Calculated properties

According to HSE06, Ca2O7RuSb [Imma] has a ΔE$_{f}$ of -2.0 eV per atom. At the r2SCAN level, SrAgTeF [P4/nmm, no. 129] shows a ΔE$_{f}$ of -2.2 eV per atom. At the r2SCAN level, TlCr2V3S8 [Cm] shows a ΔE$_{f}$ of -1.1 eV per atom. At the HSE06 level, Zr$_{3}$SiO$_{8}$ [I$\bar{4}$2m, no. 121] shows a ΔE$_{f}$ of -3.4 eV per atom. According to r2SCAN, Mg2Zn5Ga3 [Ibam] has a ΔE$_{f}$ of 0.0 eV per atom. At the r2SCAN level, FeAuSi$_{2}$ [P2$_{1}$, no. 4] shows a ΔE$_{f}$ of -0.2 eV per atom. At the r2SCAN level, MnAuSb [F$\bar{4}$3m, no. 216] shows a ΔE$_{f}$ of -0.1 eV per atom. According to SCAN+rVV10, InSbSe2 [C2/m] (remark: doubtful: it includes the strain energy of another functional's geometry) has a ΔE$_{f}$ of -0.4 eV per atom.